First-principles data

When monoclinic AsS$_3$ in C2 is calculated with r²SCAN+rVV10, the volume of the conventional unit cell (32 atoms) is 834.6 Å³. When Ba2Co2O5 in Ima2 is calculated with r²SCAN+U, the conventional cell volume is 537.8 Å³ and the number of atoms in the cell is 36.